DFT-PBEsol predicts that CoRh (P6_3/mmc) has a unit cell volume (4 atoms) of 49.03 Å³ and a volume per atom of 12.26 Å³.
DFT (LDA) predicts that TiNb2Si2C5 (P3m1) has a volume of the conventional unit cell (Z = 1) of 119.7 Å³ and a volume per atom of 11.97 Å³.
r2SCAN+U gives CoNi8O32Rh15 (Cm) a unit-cell volume of 1229 Å³ and a number of formula units Z of 2.
MACE-MPA-0 (machine-learned potential) gives C2GeSn5 (P3m1) a unit cell volume (8 atoms) of 184.5 Å³.
AM05 predicts that Al3Co2Cu (P4/mmm) has a unit cell volume of 70.62 Å³, a number of formula units Z of 1 and a volume per atom of 11.77 Å³.
r2SCAN+rVV10 gives Bi4Sn7Te13 (P-1) a unit cell volume (Z = 1) of 811.7 Å³.
DFT (r2SCAN) gives BrFr2I5Rb4 (C2/m) a unit cell volume of 1264 Å³ and a number of atoms in the cell of 24.
DFT (r2SCAN) gives Fe2Ru2V3 (R-3m) a unit cell volume (hexagonal axes, 21 atoms) of 271.9 Å³.
GFN1-xTB (tight binding) gives CGe5Sn2 (P3m1) a unit cell volume (8 atoms) of 183.9 Å³ and a volume per atom of 22.99 Å³.
DFT (r2SCAN) gives MnN4Na2U (P2/m) a conventional cell volume (Z = 1) of 99.60 Å³.
DFT (r2SCAN) predicts that Cu3GaPd4 (I4/mmm) has a cell volume of 214.4 Å³ and a number of atoms in the cell of 16.
DFT (r2SCAN) gives Ru3Sc2Si (P6_3/mmc) a unit-cell volume of 190.0 Å³ and a number of atoms in the cell of 12.
PET-OMat-S (machine-learned potential) gives PtTe (P-6m2) a volume of the unit cell (Z = 1) of 45.49 Å³.
DFT (r2SCAN) gives CuMnNi3Pt (C2) a unit cell volume (12 atoms) of 145.6 Å³.
HSE06+D3 gives AsOCl (P4/nmm) a cell volume of 95.84 Å³ and a number of formula units Z of 2.
DFT (r2SCAN) gives AsBiLa4PTe (P2/m) a unit cell volume (8 atoms) of 255.9 Å³.